Computed values

Ti3Ta2NbGeSi2 in Amm2, #38 / GGA-PBEsol / unit cell volume 281.4 Å³ / number of atoms in the cell 18 / volume per atom 15.64 Å³